DFT results

According to DFT-r2SCAN, Ba5CAs2 in I4/m has a magnetic moment per formula unit of 0.36 μB.

At the DFT (LDA) level, Cr4C3N in Pm-3m (remark: not the ground state) shows a magnetic moment per formula unit of 3.21 μB.

At the DFT-r2SCAN level, Ga3Sc9O2 in P-3m1 shows a magnetic moment per formula unit of 3.53 μB.

According to DFT-r2SCAN, Ta2Si in I4/mcm has a magnetic moment per formula unit of 0.00 μB.

According to HSE06+D3, ICl5O in Cm has a magnetic moment per formula unit of 0.00 μB.

According to r2SCAN+rVV10, Cu2YbCa2O4Br2 in I4/mmm has a magnetic moment per formula unit of 0.00 μB.

According to DFT-PBE, PtPdCr2 in P4/mmm has a magnetic moment per formula unit of 0.00 μB.

At the MS-PBEl level, Ir2EuGe2 in I4/mmm shows a magnetic moment per formula unit of 6.87 μB.

According to PBEsol+SOC, Pd5Co in R32 has a magnetic moment per formula unit of 3.78 μB.

At the DFT-r2SCAN level, YTeCl in Pnma shows a magnetic moment per formula unit of 0.00 μB.

According to DFT-r2SCAN, IrMnCsH6 in P3m1 (remark: the magnetic order is undecided) has a magnetic moment per formula unit of 5.00 μB.

At the r2SCAN+rVV10 level, AlCuSr2 in R3m shows a magnetic moment per formula unit of 0.30 μB.